compound; symmetry; system; theory; result; measured
Ta2Nb2AsP7; P1, #1; -; PBEsol+DMFT; Sommerfeld parameter γ 1.12 mJ/(mol K²); -
La2MgIr3Si4; P-4m2, #115; -; DFT-r2SCAN; "energy above the ground-state hull 73 meV/atom; cohesive energy 5.88 eV atom⁻¹; density of states at the Fermi level 0.54 per eV per atom; γ_band 12.8 mJ/(mol K²); ρ 8.95 g/cc; SOC-corrected formation energy -0.914 eV atom⁻¹"; -
Cs2KRh(CN)6; P21/c; -; DFT-r2SCAN; "S_vib at 50 K 91 J/(mol K); S_vib at 100 K 194 J/(mol K); S_vib at 200 K 346 J/(mol K); S_vib at 298 K 458 J/(mol K); S_vib at 600 K 685 J/(mol K); S_vib at 1000 K 866 J/(mol K)"; -
La2Pd2Se; R-3m, #166; -; r2SCAN+rVV10; "energy above the ground-state hull 77 meV/atom; cohesive energy 5.35 eV atom⁻¹; density of states at the Fermi level 0.12 per eV per atom; γ_band 1.40 mJ/(mol K²); ρ 7.35 g/cc"; -
LuRh4B4; I4_1/acd, #142; -; DFT-r2SCAN; "energy above the ground-state hull 26 meV/atom; cohesive energy 6.26 eV atom⁻¹; density of states at the Fermi level 0.52 per eV per atom; γ_band 11.07 mJ/(mol K²); ρ 10.15 g/cc"; LuRh4B4 (CeCo4B4 type, P42/nmc): Sommerfeld coefficient 26.01 mJ/(mol K²) (heat capacity)
Rb3Pd2O6; R-3; -; DFT-r2SCAN; "energy above the ground-state hull 0.0 meV/atom; cohesive energy 3.50 eV atom⁻¹; density of states at the Fermi level 0.26 per eV per atom; γ_band 6.6 mJ/(mol K²); ρ 4.79 g/cc"; -
CrCo2; Fmmm, #69; -; PBEsol+DMFT; Sommerfeld parameter γ 14.013 mJ/(mol K²); -
Sr2Ni3; P-3m1, #164; (10-10) slab, 3.5 Å thick; PBEsol+DMFT; Sommerfeld parameter γ 87.55 mJ/(mol K²); -
ZrTiCo2Ir2Zn2; P-4m2, #115; -; DFT-r2SCAN; "energy above the ground-state hull 67 meV/atom; cohesive energy 5.14 eV atom⁻¹; density of states at the Fermi level 0.28 per eV per atom; γ_band 5.28 mJ/(mol K²); ρ 11.33 g/cc; SOC-corrected formation energy -0.504 eV atom⁻¹"; -
NaC2O2; P21/c; -; DFT-r2SCAN; "S_vib at 50 K 7.0 J/(mol K); S_vib at 100 K 25.5 J/(mol K); S_vib at 200 K 61.0 J/(mol K); S_vib at 298 K 89.0 J/(mol K); S_vib at 600 K 151.0 J/(mol K); S_vib at 1000 K 206.5 J/(mol K)"; -
Cd2Sn2Bi3P; C2, #5; -; r2SCAN+rVV10, harmonic, at constant volume; C_V(298 K) from r2SCAN harmonic phonons 192.0 J/(mol K); -
Y2ThRu6; C2/c, #15; -; PET-MAD, harmonic, on a structure that the potential relaxed and DFT didn't; "upper-to-lower edge frequency ratio of the lowest phonon band gap (machine-learning potential, 1 if no gap) 1; vibrational zero-point energy calculated with a machine learning force field 23.9 meV/atom; vibrational entropy at 298 K by a learned potential 355.5 J/(mol K)"; -
ZrMn2P2; I4/mmm, #139; -; DFT-r2SCAN; "energy above the ground-state hull 171 meV/atom; cohesive energy 4.57 eV atom⁻¹; density of states at the Fermi level 0.42 per eV per atom; γ_band 5.00 mJ/(mol K²); ρ 6.41 g/cc"; -
TaMoS3Te; P3m1; +1% biaxial strain in the (0001) plane; PBEsol+DMFT; Sommerfeld parameter γ 14.064 mJ/(mol K²); -
MgCoGe; Pnma, #62; -; DFT-r2SCAN; "energy above the ground-state hull 16 meV/atom; cohesive energy 3.63 eV atom⁻¹; density of states at the Fermi level 0.37 per eV per atom; γ_band 2.58 mJ/(mol K²); ρ 5.84 g/cc"; -
Fe2O3 (iron sesquioxide); Cmc2_1, #36; element: Fe; harmonic phonons (r2SCAN+U, with PBEsol+U's Born charges); "r2SCAN+U top-to-bottom frequency ratio of the first phonon gap (1 if gapless) 1.17; vibrational zero-point energy at the r2SCAN+U level 67.4 meV/atom; phonon entropy at 298 K calculated with r²SCAN+U 104.5 J/(mol K); harmonic isochoric heat capacity at 298 K from r2SCAN with a Hubbard U correction 94.5 J/(mol K); Fe-projected mean phonon frequency from r2SCAN+U 271 1/cm; r2SCAN+U mean force constant of Fe 341 N/m"; "Fe2O3 (haematite, R-3c): heat capacity 103.85 J/(mol K) (298 K); Fe2O3 (α, R-3c): standard entropy 87.4 J/(mol K) (298 K)"
Ta2MnFe3; R-3m, #166; -; DFT-r2SCAN; "energy above the ground-state hull 18 meV/atom; cohesive energy 5.61 eV atom⁻¹; density of states at the Fermi level 0.73 per eV per atom; γ_band 10.38 mJ/(mol K²); ρ 12.04 g/cc; SOC-corrected formation energy -0.094 eV atom⁻¹"; -
MgCoPd2B; P4/mmm, #123; -; PBEsol+DMFT; Sommerfeld parameter γ 7.150 mJ/(mol K²); -
CoNiCu; P3m1; at 12 GPa; PBEsol+DMFT; Sommerfeld parameter γ 43.56 mJ/(mol K²); -
La2RuCu3; Cm, #8; -; DFT-r2SCAN; "energy above the ground-state hull 63 meV/atom; cohesive energy 4.44 eV atom⁻¹; density of states at the Fermi level 0.42 per eV per atom; γ_band 5.88 mJ/(mol K²); ρ 7.94 g/cc"; -
Y2Ni3Cu4; Fmmm; -; DFT-r2SCAN; "energy above the ground-state hull 9 meV/atom; cohesive energy 4.47 eV atom⁻¹; density of states at the Fermi level 0.62 per eV per atom; γ_band 13.14 mJ/(mol K²); ρ 7.77 g/cc"; -
VFe2Pd6; Fmmm, #69; -; DFT-r2SCAN; "energy above the ground-state hull 0.0 meV/atom; cohesive energy 4.52 eV atom⁻¹; density of states at the Fermi level 0.63 per eV per atom; γ_band 13.41 mJ/(mol K²); ρ 10.36 g/cc"; -
Pb3GeO5; P21; -; r2SCAN, quasi-harmonic to first order, at constant pressure, with the electrons' part, if any; heat capacity at constant pressure at 300 K (r2SCAN) 188.1 J/(mol K); -
Sc2Hf2Al; Cmcm; -; DFT-r2SCAN; "energy above the ground-state hull 72 meV/atom; cohesive energy 5.03 eV atom⁻¹; density of states at the Fermi level 0.80 per eV per atom; γ_band 9.45 mJ/(mol K²); ρ 7.35 g/cc; SOC-corrected formation energy -0.155 eV atom⁻¹"; -